ScAsRu<sub>2</sub>O<sub>6</sub> in C2/m, #12 by r2SCAN → unit cell volume (20 atoms) 222.9 Å³
Ni<sub>9</sub>PtMn<sub>2</sub> in P4/mmm, #123 by PET-OMat-S (machine-learned potential) → unit cell volume 138.8 Å³, number of formula units Z 1, volume per atom 11.56 Å³
SnHf<sub>2</sub>GeO<sub>8</sub> in C222, #21 by SCAN+rVV10 → unit cell volume 307.9 Å³, number of formula units Z 2
Mg<sub>5</sub>B<sub>3</sub>O<sub>9</sub>F in Cm, #8 by SevenNet-l3i5+D3(BJ) (machine-learned potential) → unit cell volume (36 atoms) 353.2 Å³
In<sub>4</sub>CuSbF<sub>20</sub> in P-1, #2 by HSE06+D3 → unit cell volume 760.2 Å³, number of formula units Z 2, volume per atom 14.62 Å³
ZrTaC2 in R-3m by revPBE → unit cell volume (hexagonal axes, 12 atoms) 145.7 Å³
As2Se in I41/amd by PET-OMAD-S (machine-learned potential) → unit cell volume 250.6 Å³, number of formula units Z 4, volume per atom 20.89 Å³
AlCu<sub>3</sub>O<sub>6</sub> in R3, #146 by r2SCAN → unit cell volume (hexagonal axes, Z = 3) 275.7 Å³, volume per atom 9.190 Å³
ZnSiF<sub>6</sub> in R-3, #148 by AM05 → unit cell volume (hexagonal axes, Z = 3) 259.5 Å³
Au<sub>2</sub>Y in I4/mmm, #139 by BEEF-vdW → unit cell volume 130.5 Å³, number of atoms in the cell 6, volume per atom 21.75 Å³
B2 TiRu in Pm-3m by LDA → unit cell volume 27.56 Å³, number of formula units Z 1
wurtzite AlAs in P6<sub>3</sub>mc, #186 by PBEsol → unit cell volume 91.83 Å³, number of formula units Z 2
w-AlN by RPBE → unit cell volume 42.95 Å³, number of formula units Z 2
VNaO<sub>2</sub> in R-3m, #166 by PBE → unit cell volume (hexagonal axes, Z = 3) 125.3 Å³, volume per atom 10.44 Å³
K5Bi2Sb2 in C2/m by r2SCAN → unit cell volume (18 atoms) 743.4 Å³
AlCu<sub>2</sub>AgS<sub>4</sub> in I-42m, #121 by r2SCAN → unit cell volume (16 atoms) 306.9 Å³
RhLi<sub>3</sub> in Pnma, #62 by r2SCAN → unit cell volume (Z = 4) 227.8 Å³
Ag<sub>8</sub>CuCo in Cmmm, #65 by HSEsol (remark: not the ground state) → unit cell volume (20 atoms) 318.8 Å³
Hf<sub>2</sub>WSiO<sub>8</sub> in Pm, #6 by PBEsol → unit cell volume 131.2 Å³, number of atoms in the cell 12
Li<sub>2</sub>NH in Pnma, #62 by r2SCAN → unit cell volume 133.0 Å³, number of formula units Z 4
Pb<sub>2</sub>O<sub>3</sub> in P2<sub>1</sub>/c, #14 by PBEsol → unit cell volume 308.6 Å³, number of atoms in the cell 20
AuCoSr<sub>2</sub>O in P4/mmm, #123 by r2SCAN → unit cell volume (5 atoms) 102.8 Å³
Zr<sub>3</sub>HfS<sub>3</sub>Se<sub>5</sub> in Cm, #8 by HSE06+D3 → unit cell volume 599.0 Å³, number of formula units Z 2
AlPtY in P-62m, #189 by vdW-DF-C09 → unit cell volume 174.8 Å³, number of formula units Z 3
olivine-type ScLiSiO<sub>4</sub> by r²SCAN+rVV10 → unit cell volume (Z = 4) 295.7 Å³, volume per atom 10.56 Å³
SnTe2 in P63/mmc by r²SCAN+rVV10 → unit cell volume (Z = 2) 185.4 Å³
GeB<sub>2</sub>Se<sub>5</sub> in I4<sub>1</sub>/a, #88 by r²SCAN+rVV10 → unit cell volume 1726 Å³, number of atoms in the cell 64, volume per atom 26.97 Å³
WS2 in Pa-3 by r²SCAN+rVV10 → unit cell volume (12 atoms) 204.0 Å³
Pt2Au3 in R-3m by r2SCAN → unit cell volume (hexagonal axes, 15 atoms) 248.2 Å³
LuLaC2 in R-3m by SevenNet-l3i5 (machine-learned potential) → unit cell volume (hexagonal axes) 209.6 Å³, number of atoms in the cell 12
In<sub>2</sub>AuIrMg<sub>4</sub> in P-6m2, #187 by MACE-MPA-0 (machine-learned potential) → unit cell volume 163.9 Å³, number of formula units Z 1
LiOCN in R3m by r²SCAN+rVV10 → unit cell volume (hexagonal axes, Z = 3) 126.1 Å³, volume per atom 10.51 Å³